PBEsol predicts that Pb6SnSe7 (R-3m) has a formation enthalpy of -0.53 eV/atom.